[r²SCAN] Ba4CaSe5 [R-3m]: unit cell volume (hexagonal axes, 30 atoms) = 1034 Å³
[r²SCAN] Ca4Cu3S5 [P63/mmc]: unit-cell volume = 477.1 Å³, number of formula units Z = 2, volume per atom = 19.88 Å³
[PET-OMAD-S (machine-learned potential)] TiRh4Al5 [P4/mmm]: cell volume (Z = 1) = 137.0 Å³
[GGA-PBEsol] YZn3As3 [P63/mmc]: unit-cell volume = 291.2 Å³, number of formula units Z = 2, volume per atom = 20.80 Å³
[HISS] ZrTi5Sn2 [I4/mmm]: cell volume (16 atoms) = 297.0 Å³
[r²SCAN] PtAg2 [Immm]: unit cell volume (Z = 2) = 98.82 Å³
[DFT-LDA] AlTaO4 [Cmmm]: volume of the unit cell (Z = 2) = 121.7 Å³, volume per atom = 10.14 Å³
[GGA-PBE] LaHO [Pnma]: unit cell volume (Z = 4) = 178.9 Å³, volume per atom = 14.91 Å³
[r²SCAN] A-type Eu2O3: conventional cell volume (Z = 1) = 71.70 Å³
[rev-vdW-DF2] HfTiVS6 [P312]: unit cell volume (Z = 1) = 172.5 Å³
[HSE] Mg2B [P-3m1]: volume of the conventional unit cell (Z = 2) = 94.91 Å³
[r2SCAN+rVV10] Ba3Al3N5 [P-1]: unit-cell volume = 353.3 Å³, number of formula units Z = 2